Simulation summary

Pt$_{3}$Rh in Fmmm, No. 69 by PBEsol+DMFT => γ$_{el}$ 21.304 mJ/(mol K²)
NiVBaP$_{2}$ in I-4m2, No. 119, (110) biaxial strain, ε = +0.8% by PBEsol+DMFT => γ$_{el}$ 29.135 mJ/(mol K²)
MoW$_{3}$Ta in Fmm2, No. 42 by PBEsol+DMFT => γ$_{el}$ 5.190 mJ/(mol K²)
OsFe$_{2}$ZrB$_{2}$ in Cmmm, No. 65 by PBEsol+DMFT => γ$_{el}$ 25.740 mJ/(mol K²)
NiCo$_{3}$AgNb in R3m, No. 160, (0001) biaxial strain, ε = -0.75% by PBEsol+DMFT => γ$_{el}$ 49.134 mJ/(mol K²)
Ta3Pd in Pm-3n by PBEsol+DMFT => γ$_{el}$ 7.840 mJ/(mol K²)
ZnPtCoTi in F-43m, No. 216 by PBEsol+DMFT (remark: not the ground state) => γ$_{el}$ 22.856 mJ/(mol K²)
RhLa$_{2}$Ge in Amm2, No. 38 by PBEsol+DMFT => γ$_{el}$ 6.884 mJ/(mol K²)
TiCu2Zn in P4/mmm, on the lattice of MnCu2Zn by PBEsol+DMFT => γ$_{el}$ 8.080 mJ/(mol K²)
Fe6AlGa2B6 in C2/m by PBEsol+DMFT => γ$_{el}$ 82.17 mJ/(mol K²)
Ag$_{3}$Co$_{4}$ in R-3m, No. 166, +1.5% axial strain along [11-20] at fixed cross-section by PBEsol+DMFT => γ$_{el}$ 119.00 mJ/(mol K²)
PtCo$_{5}$Rh$_{2}$Ru$_{2}$ in C2/m, No. 12 by PBEsol+DMFT => γ$_{el}$ 80.85 mJ/(mol K²)
Zn$_{8}$NbTi$_{3}$ in P3m1, No. 156 by PBEsol+DMFT => γ$_{el}$ 59.23 mJ/(mol K²)
TiHf$_{3}$C$_{2}$Ge$_{2}$ in P3m1, No. 156 by PBEsol+DMFT (remark: doubtful: differences from other cells or methods may come from unequal k-meshes, smearings or other settings) => γ$_{el}$ 8.384 mJ/(mol K²)
Co$_{4}$LaCaP$_{4}$(101) surface in P4/mmm, No. 123, thickness t = 3.5 Å by PBEsol+DMFT => γ$_{el}$ 82.66 mJ/(mol K²)
WNb$_{2}$HfC$_{3}$ in R3m, No. 160, at 1.5 GPa by PBEsol+DMFT => γ$_{el}$ 8.169 mJ/(mol K²)